Calculated properties

- SnMoS2Se2 [Pm]: rVV10 unit cell volume 141.8 Å³, number of atoms in the cell 6
- Ge2Sn [P3m1]: PET-OMAD-S (machine-learned potential) unit cell volume 159.9 Å³, number of formula units Z 2
- half-Heusler YNiSb: revTPSS unit cell volume (12 atoms) 248.1 Å³
- Ga3AlSbAs3 [Cm]: PET-OMAD-S (machine-learned potential) unit cell volume 386.4 Å³, number of formula units Z 2, volume per atom 24.15 Å³
- spinel CdIn2O4: DFT (PBEsol) unit cell volume (Z = 8) 774.0 Å³
- HfSe3 [P2_1/m]: rev-vdW-DF2 unit cell volume (8 atoms) 190.4 Å³
- Y3Pt2AuIn3 [P-62m]: r2SCAN meta-GGA unit cell volume 197.8 Å³, number of atoms in the cell 9
- IrAg2Zn8 [Immm]: r2SCAN meta-GGA unit cell volume (22 atoms) 327.4 Å³
- CoNiGeSi [Pmm2]: PET-OMat-S (machine-learned potential) (remark: doubtful: it relaxed to a cell whose proportions differ from the given one's by over 8%) unit cell volume (Z = 1) 49.13 Å³
- PtPdSi2 [P21/m]: DFT (PBEsol) unit cell volume (8 atoms) 117.8 Å³
- NbRhBe4 [Cmmm]: r2SCAN meta-GGA unit cell volume 128.6 Å³, number of formula units Z 2
- LaZr5Al4 [P4/mmm]: r2SCAN meta-GGA unit cell volume 209.4 Å³, number of atoms in the cell 10, volume per atom 20.94 Å³